DFT results

At the r2SCAN+rVV10 level, tetragonal ZrNbMoO6(AsO4) in P4_2 shows a conventional cell volume (Z = 2) of 369.6 Å³ and a volume per atom of 13.20 Å³. According to hybrid DFT (HSE06), ScHfMo4 in F-43m has a cell volume of 427.6 Å³, a number of formula units Z of 4 and a volume per atom of 17.82 Å³. At the SevenNet-l3i5 (machine-learned potential) level, monoclinic lithium vanadium oxide Li3VO4 in P2/c shows a unit cell volume (16 atoms) of 140.5 Å³. At the PBE+D3(BJ) level, W4S5Se3 in Pm shows a unit cell volume (12 atoms) of 220.1 Å³. At the PET-MAD-S 1.6 (machine-learned potential) level, tetragonal nickel copper oxide NiCu2O4 in I4_1/a shows a volume of the unit cell of 267.6 Å³ and a number of atoms in the cell of 28. According to r2SCAN+rVV10, cubic cesium mercury cadmium chloride Cs2HgCdCl6 in Fm-3m has a cell volume of 1158 Å³, a number of formula units Z of 4 and a volume per atom of 28.96 Å³. According to DFT (PBE), rhombohedral scandium indium gallium oxide ScInGa2O6 in R3 has a unit cell volume (hexagonal axes) of 338.3 Å³ and a number of formula units Z of 3. According to r2SCAN+rVV10, orthorhombic InGeSiP in Pmn2_1 has a conventional cell volume of 184.4 Å³ and a number of atoms in the cell of 8. According to MACE-MPA-0 (machine-learned potential), tetragonal Tl2SeCl2Br4 in I4/m has a unit cell volume (Z = 2) of 599.5 Å³. At the DFT (r2SCAN) level, tetragonal hafnium zirconium carbide HfZrC2 in P4/mmm shows a volume of the conventional unit cell of 51.12 Å³, a number of formula units Z of 1 and a volume per atom of 12.78 Å³. According to r2SCAN+rVV10, cubic Cs2HgAsBr6 in Fm-3m has a volume of the conventional unit cell (40 atoms) of 1357 Å³. According to r2SCAN+rVV10, tetragonal manganese germanide MnGe2 in I4/mcm has a volume of the unit cell (Z = 4) of 177.1 Å³ and a volume per atom of 14.76 Å³. According to DFT (r2SCAN), orthorhombic lutetium cobalt germanide LuCoGe3 in Cmmm has a volume of the conventional unit cell (20 atoms) of 346.0 Å³. According to hybrid DFT (HSE06), brizziite (NaSbO3) has a cell volume V (hexagonal axes) of 391.8 Å³, a number of formula units Z of 6 and a volume per atom of 13.06 Å³. At the DFT (PBEsol) level, orthorhombic SnGeSi14 in Amm2 shows a volume of the unit cell (32 atoms) of 672.6 Å³. At the r2SCAN+rVV10 level, InGeTe3 in P-31m shows a conventional cell volume (10 atoms) of 319.9 Å³. At the DFT (PBE) level, orthorhombic CaP2O3N2 in Pmc2_1 shows a cell volume (Z = 2) of 213.9 Å³ and a volume per atom of 13.37 Å³. According to DFT (r2SCAN), tetragonal Cu2CaSiS4 in I-42m has a unit cell volume of 312.7 Å³, a number of atoms in the cell of 16 and a volume per atom of 19.55 Å³. At the PET-OMAD-S (machine-learned potential) level, Pt8Si3Ge in P4/mmm shows a cell volume V of 186.6 Å³ and a number of formula units Z of 1. At the DFT (r2SCAN) level, orthorhombic ruthenium palladium platinum silicide RuPd4PtSi3 in Amm2 shows a cell volume (18 atoms) of 256.4 Å³ and a volume per atom of 14.25 Å³. At the DFT (LDA) level, cubic potassium tin chloride K2SnCl6 in Fm-3m shows a unit cell volume (Z = 4) of 899.5 Å³ and a volume per atom of 24.99 Å³. At the PET-OMAD-S (machine-learned potential) level, rhombohedral HgInAsSe in R3m shows a unit cell volume (hexagonal axes) of 342.3 Å³ and a number of formula units Z of 3. At the r2SCAN+rVV10 level, monoclinic nickel chromium selenide Ni2CrSe6 in C2/m shows a volume of the unit cell of 357.5 Å³ and a number of formula units Z of 2. According to r2SCAN+rVV10, monoclinic calcium lutetium zirconium sulfide CaLu2ZrS6 in C2/c has a unit cell volume (40 atoms) of 974.4 Å³.